First-principles data

r²SCAN predicts that Cu2MnSnSe2S2 (C2) has a mean electron mass of 0.18 electron masses.
r2SCAN+rVV10 gives amorphous SiO$_2$-SrO-B$_2$O$_3$ (molar ratio 43.2:43.2:13.6) (remark: a learned potential made the glass) a mean bond length of 2.126 Å and a formation energy of -3.04 eV/atom.